Computed values

τ-Hf2Ni21B6 was studied in r²SCAN, quasi-harmonic to first order, at constant pressure, with the electrons' part, if any, where its C_p(300 K) from r2SCAN equals 644 J/(mol K).